Calculated properties

Ca₄Te₃O [Pm3̄m, No. 221]
functional: DFT (r2SCAN)
cell volume V: 232.0 Å³
number of formula units Z: 1
volume per atom: 29.00 Å³